Computed values

crystal  symmetry  method  remark  result  observed
Au3Cu4Ga  Immm, orthorhombic  r2SCAN  -  energy above hull (E_hull) 27 meV per atom; cohesive energy of the solid 3.65 eV per atom; DOS at EF 0.24 per eV per atom; unenhanced Sommerfeld coefficient γ 4.56 mJ/(mol K²); theoretical density 13.31 g cm⁻³; formation energy per atom including spin-orbit coupling -0.074 eV per atom  -
CaLaY  P4/nmm, tetragonal  r2SCAN  -  energy above hull (E_hull) 36 meV per atom; cohesive energy of the solid 3.34 eV per atom; DOS at EF 1.08 per eV per atom; unenhanced Sommerfeld coefficient γ 7.65 mJ/(mol K²); theoretical density 3.87 g cm⁻³  -
LuMn4Al8  I4/mmm  r2SCAN  -  energy above hull (E_hull) 0.0 meV per atom; cohesive energy of the solid 3.90 eV per atom; DOS at EF 0.27 per eV per atom; unenhanced Sommerfeld coefficient γ 8.5 mJ/(mol K²); theoretical density 5.13 g cm⁻³  -
Sr8AuGa2  Cm  r2SCAN  -  energy above hull (E_hull) 90 meV per atom; cohesive energy of the solid 2.39 eV per atom; DOS at EF 0.62 per eV per atom; unenhanced Sommerfeld coefficient γ 16.2 mJ/(mol K²); theoretical density 3.73 g cm⁻³; formation energy per atom including spin-orbit coupling -0.262 eV per atom  -
Al3La12Mg  P4/mmm, tetragonal  r2SCAN  -  energy above hull (E_hull) 40 meV per atom; cohesive energy of the solid 3.90 eV per atom; DOS at EF 1.30 per eV per atom; unenhanced Sommerfeld coefficient γ 48.8 mJ/(mol K²); theoretical density 5.80 g cm⁻³  -
GaGePtSc  Amm2, orthorhombic  r2SCAN  -  energy above hull (E_hull) 70 meV per atom; cohesive energy of the solid 4.94 eV per atom; DOS at EF 0.40 per eV per atom; unenhanced Sommerfeld coefficient γ 3.76 mJ/(mol K²); theoretical density 9.38 g cm⁻³; formation energy per atom including spin-orbit coupling -0.829 eV per atom  -
GaMn2O9Sr3  P-3m1, trigonal  r²SCAN+U  -  energy above hull (E_hull) 51 meV per atom; DOS at EF 0.21 per eV per atom; unenhanced Sommerfeld coefficient γ 7.5 mJ/(mol K²); theoretical density 5.75 g cm⁻³  -
terbium diantimonide (TbSb2)  Cmce, orthorhombic  r²SCAN+rVV10  4f levels left out  energy above hull (E_hull) 28 meV per atom; DOS at EF 0.25 per eV per atom; unenhanced Sommerfeld coefficient γ 1.74 mJ/(mol K²); theoretical density 8.10 g cm⁻³; formation energy per atom including spin-orbit coupling -0.914 eV per atom  -
CaSc3Ru2  P4/mmm  r2SCAN  -  energy above hull (E_hull) 62 meV per atom; cohesive energy of the solid 4.87 eV per atom; DOS at EF 0.54 per eV per atom; unenhanced Sommerfeld coefficient γ 7.68 mJ/(mol K²); theoretical density 4.92 g cm⁻³  -
F11Np2Sr  Ibam, orthorhombic  r2SCAN  -  energy above hull (E_hull) 25 meV per atom; cohesive energy of the solid 5.32 eV per atom; DOS at EF 0.77 per eV per atom; unenhanced Sommerfeld coefficient γ 25.3 mJ/(mol K²); theoretical density 5.08 g cm⁻³; formation energy per atom including spin-orbit coupling -3.893 eV per atom  -
CeINdOs  R3m, rhombohedral  r²SCAN+rVV10  -  energy above hull (E_hull) 57 meV per atom; DOS at EF 0.67 per eV per atom; unenhanced Sommerfeld coefficient γ 6.32 mJ/(mol K²); theoretical density 8.60 g cm⁻³; total magnetic moment without the Nd 4f contribution 0.24 μB per formula unit  -
GaNb4Rh5  Pmmm, orthorhombic  r2SCAN  -  energy above hull (E_hull) 63 meV per atom; cohesive energy of the solid 6.07 eV per atom; DOS at EF 0.70 per eV per atom; unenhanced Sommerfeld coefficient γ 16.4 mJ/(mol K²); theoretical density 10.36 g cm⁻³  -
ScZrPt2  Amm2  r2SCAN  -  energy above hull (E_hull) 21 meV per atom; cohesive energy of the solid 6.51 eV per atom; DOS at EF 0.59 per eV per atom; unenhanced Sommerfeld coefficient γ 5.60 mJ/(mol K²); theoretical density 11.6 g cm⁻³; formation energy per atom including spin-orbit coupling -1.228 eV per atom  -
InPd  Cmcm, orthorhombic  r2SCAN  -  energy above hull (E_hull) 52 meV per atom; cohesive energy of the solid 3.77 eV per atom; DOS at EF 0.33 per eV per atom; unenhanced Sommerfeld coefficient γ 1.54 mJ/(mol K²); theoretical density 10.25 g cm⁻³  -
AsCoP  Pmn21, orthorhombic  r2SCAN  -  energy above hull (E_hull) 55 meV per atom; cohesive energy of the solid 4.02 eV per atom; DOS at EF 0.27 per eV per atom; unenhanced Sommerfeld coefficient γ 1.89 mJ/(mol K²); theoretical density 6.45 g cm⁻³  -
ScNi8Au3  R3m  r2SCAN  -  energy above hull (E_hull) 119 meV per atom; cohesive energy of the solid 4.41 eV per atom; DOS at EF 0.69 per eV per atom; unenhanced Sommerfeld coefficient γ 19.6 mJ/(mol K²); theoretical density 11.93 g cm⁻³; formation energy per atom including spin-orbit coupling -0.123 eV per atom  -
Au5Cu2Sr4  P2/m, monoclinic  r2SCAN  -  energy above hull (E_hull) 74 meV per atom; cohesive energy of the solid 3.51 eV per atom; DOS at EF 0.29 per eV per atom; unenhanced Sommerfeld coefficient γ 7.6 mJ/(mol K²); theoretical density 8.79 g cm⁻³; formation energy per atom including spin-orbit coupling -0.584 eV per atom  -
Au3LaSc2  P4/mmm, tetragonal  r2SCAN  -  energy above hull (E_hull) 29 meV per atom; cohesive energy of the solid 4.55 eV per atom; DOS at EF 0.66 per eV per atom; unenhanced Sommerfeld coefficient γ 9.36 mJ/(mol K²); theoretical density 10.57 g cm⁻³; formation energy per atom including spin-orbit coupling -0.877 eV per atom  -
Zr2MnIr4Si3  P-4m2  r2SCAN  -  energy above hull (E_hull) 78 meV per atom; cohesive energy of the solid 6.63 eV per atom; DOS at EF 0.47 per eV per atom; unenhanced Sommerfeld coefficient γ 11.1 mJ/(mol K²); theoretical density 11.42 g cm⁻³; formation energy per atom including spin-orbit coupling -0.914 eV per atom  -
PtAuZn4  C2/m  r2SCAN  -  energy above hull (E_hull) 83 meV per atom; cohesive energy of the solid 2.79 eV per atom; DOS at EF 0.31 per eV per atom; unenhanced Sommerfeld coefficient γ 4.32 mJ/(mol K²); theoretical density 10.4 g cm⁻³; formation energy per atom including spin-orbit coupling -0.281 eV per atom  -
CuGa4Ir  I41/amd, tetragonal  r2SCAN  -  energy above hull (E_hull) 39 meV per atom; cohesive energy of the solid 4.00 eV per atom; DOS at EF 0.37 per eV per atom; unenhanced Sommerfeld coefficient γ 5.22 mJ/(mol K²); theoretical density 8.99 g cm⁻³; formation energy per atom including spin-orbit coupling -0.265 eV per atom  -
AgPt4  R-3m, rhombohedral  r2SCAN  -  energy above hull (E_hull) 24 meV per atom; cohesive energy of the solid 5.13 eV per atom; DOS at EF 1.24 per eV per atom; unenhanced Sommerfeld coefficient γ 14.60 mJ/(mol K²); theoretical density 18.94 g cm⁻³; formation energy per atom including spin-orbit coupling -0.010 eV per atom  -
cubic pyrochlore Cd2O7Re2  -  r2SCAN  -  energy above hull (E_hull) 0.0 meV per atom; cohesive energy of the solid 4.92 eV per atom; DOS at EF 0.23 per eV per atom; unenhanced Sommerfeld coefficient γ 5.9 mJ/(mol K²); theoretical density 8.79 g cm⁻³; formation energy per atom including spin-orbit coupling -1.541 eV per atom  Sommerfeld coefficient = 30 mJ/(mol K²) (alpha-pyrochlore, heat capacity), density = 8.82 g/cm³ (pyrochlore, single crystal, pycnometry)
La2RhSr  P63/mmc, hexagonal  r2SCAN  -  energy above hull (E_hull) 24 meV per atom; cohesive energy of the solid 4.21 eV per atom; DOS at EF 0.76 per eV per atom; unenhanced Sommerfeld coefficient γ 7.20 mJ/(mol K²); theoretical density 4.93 g cm⁻³  -